Cs2VOF5 [I4mm] was studied in PBEsol, where its total spin moment equals 0.00 μB per formula unit. Within r2SCAN, ThNi2P2 [P4/nmm] is found to have a magnetic moment per formula unit of 0.00 μB. Within r2SCAN+rVV10, Sr2Pd [Pnma] is found to have a magnetic moment of 0.00 μB/formula unit. CeInCl4 [C2/c] was studied in r2SCAN+U, where its net moment equals 0.00 μB per formula unit. Within PBEsol, rutile TiO2 [P42/mnm] is found to have a magnetic moment of 0.00 μB/formula unit. Within HSE06, Fe4Al2O9 [P-3c1] is found to have a magnetic moment per formula unit of 0.00 μB. Within r2SCAN+rVV10, PbNi2Br6 [P-31m] (remark: another spin order may be lower) is found to have a total spin moment per formula unit of 4.00 μB. Within r2SCAN, Y2CS [R-3m] is found to have a magnetic moment per formula unit of 0.00 μB. Mg4HfS6 [C2/m] was studied in r2SCAN, where its net moment per formula unit equals 0.00 μB. Ca5Sn3 [P6_3/mcm] was studied in r2SCAN+rVV10, where its total spin moment per formula unit equals 0.00 μB. Within r2SCAN, Ta2Ir2GeSi [P-4m2] is found to have a total spin moment of 0.00 μB per formula unit. Within r2SCAN, PtPd3Ni4 [I4/mmm] is found to have a total magnetic moment of 4.98 μB/formula unit.